DFT results

| compound | space group | theory | remark | n-type doping limit below the CBM [eV] |
|---|---|---|---|---|
| monoclinic C$_{2}$H$_{9}$BKN | P2$_{1}$/c, monoclinic | r2SCAN+rVV10 with HSE06 band edges | only lower bounds | 1.54 |